Simulation summary

Sr on Zr's site in SrZr4(PO4)6 in R-3 (site 6c at 0 0 0.15, in the growth that favours it most) was studied in r²SCAN with HSE06 band edges (remark: further charges may be stable), where its formation energy with Fermi level in mid gap equals 1.13 eV.
Within HSE, P incorporated on Ge or Si sites at the SiO2/Si0.75Ge0.25(001) heterojunction interface (1.66 × 10¹⁴ atoms per square centimeter) (remark: a nearly equal site gives another shift; energies inside the oxide are probably several eV too high; an idealized interface; this method failed its lab check) is found to have an energy relative to the main interface site (in place of Ge, in the interior of Si0.75Ge0.25) of 0.04 eV, an energy relative to the main interface site (in place of Si, in the second atomic layer of Si0.75Ge0.25) of 0.00 eV, an energy relative to the main interface site (in place of Ge, in the second atomic layer of Si0.75Ge0.25) of -0.01 eV and an energy relative to the main interface site (in place of Si, in the interior of SiO2) of 4.37 eV.
Within r²SCAN, Sr2CaPt2 in P4/mbm, tetragonal is found to have a mean Bader charge (Sr) of 1.28 e and a mean Bader charge (Pt) of -1.72 e.
Within r²SCAN+rVV10 with HSE06 band edges, the cubic CdS(110)/InP(110) heterojunction is found to have a valence offset (film less substrate) of -0.87 eV. Experiment gives the interface of InP with CdS a valence band offset of 0.77 eV (InP's edge is the higher, (110) face, crystalline CdS on InP(110), photoemission).